Computed values

## CrAsTe4 (P2/m)
r²SCAN+rVV10 results
avg. Bader vol. (Cr): 12.1 Å³
avg. Bader vol. (As): 20.3 Å³
avg. Bader vol. (Te): 32.3 Å³

## Ti-Ir-Rh-Pb compound TiIrRhPb (I-4m2, no. 119)
PET-OMat-S (machine-learned potential) results
average volume per atom: 16.6 Å³ per atom

## S2 Se2 Sn1 Ti1 (C2, no. 5)
PET-OMAD-S (machine-learned potential) results
remark: doubtful: it relaxed to a cell whose proportions differ from the given one's by over 8%; without LO-TO splitting
highest-frequency Γ mode without LO–TO splitting: 427 cm-1

## SrLaMo₂O₈ (strontium lanthanum molybdenum oxide) (I-4, no. 82)
r²SCAN+U results
elastic constant C16: 21.2 GPa

## DyTa₇O₁₉ (dysprosium tantalum oxide) (P-6c2, no. 188)
r2SCAN results
energy separation between the two highest valence bands: 0.00 eV

## ordered MgSn₀.₅Ge₀.₅P₂ (I-4, no. 82)
r2SCAN results
NLO coefficient d_powder: 50.1 pm/V
largest nonlinear optical coefficient d with fundamental and second harmonic polarised in the same direction: 68.5 pm/V
Miller's delta: 0.131 pm/V

## indium(III) nitride (InN) (R3m, no. 160)
r²SCAN+rVV10 results
magnetic moment: 0.00 μ_B/atom

## Gd-Rh-Al compound Gd₂Rh₃Al (R-3m, no. 166)
r2SCAN results
bulk modulus B0: 134 GPa